Computed values

formula, symmetry, case, functional, remark, theoretical band gap [eV]
Ba2Zn2AsSbF2, P4mm, -1.5% axial strain along [100] at fixed cross-section, r2SCAN+rVV10, doubtful: the gap is so narrow that the bands may be crossed or inverted, 0.1